DFT results

crystal; space group; method; electron population outside the atomic regions per formula unit
Ba6PtIn2; P21/c; r2SCAN; 0.27
RbRhAs; P4/nmm; r2SCAN+rVV10; 0.02
Sc12Ni6Ge; Im-3; r2SCAN; 0.96
MgZr5Ru4; P4/mmm; r2SCAN; 0.82
La12Y6Sc; R-3; r2SCAN; 0.06
Ca6PN; C2/m; r2SCAN+rVV10; 0.79
Sr5Ga2N4; Cmce; r2SCAN; 0.32
Hf3TiCu2; P4mm; r2SCAN; 0.25